First-principles data

| formula | space group | method | result |
|---|---|---|---|
| VCrO₅ | P4/n, tetragonal | r2SCAN+U | volume of the unit cell (14 atoms) 170.5 Å³ |
| indium monotelluride | Fm3̄m, cubic | r2SCAN | volume of the unit cell (Z = 4) 241.8 Å³ |
| YHg3 | P63/mmc | PBE | volume of the unit cell 192.4 Å³; number of formula units Z 2 |
| Hf3RuRh2 | P4/mmm | PBEsol | unit cell volume (Z = 1) 100.4 Å³; volume per atom 16.73 Å³ |
| MgAg₇ | Fmmm, orthorhombic | r2SCAN | volume of the conventional unit cell 555.6 Å³; number of formula units Z 4 |
| iridium trisilicide | P6₃mc, hexagonal | r2SCAN | volume of the conventional unit cell (8 atoms) 119.9 Å³ |
| CdZnSn4O10 | Amm2 | r2SCAN | unit cell volume 437.2 Å³; number of formula units Z 2; volume per atom 13.66 Å³ |
| V₁₆SnZr₇O₅₆ | R3̄, rhombohedral | r2SCAN | volume of the conventional unit cell (hexagonal axes, Z = 3) 4181 Å³ |
| Mg₂LaGe₂ | P3̄m1, trigonal | PBEsol | volume of the conventional unit cell (5 atoms) 122.5 Å³ |
| Ge3C2Si | P63/mmc | PET-OMAD-S (machine-learned potential) | unit cell volume (12 atoms) 153.2 Å³ |
| rock-salt yttrium antimonide | Fm3̄m, cubic | LAK | volume of the conventional unit cell (Z = 4) 250.5 Å³ |
| K2SnHfTe2Se2 | P2/m | PBEsol | conventional cell volume (Z = 1) 244.6 Å³; volume per atom 30.58 Å³ |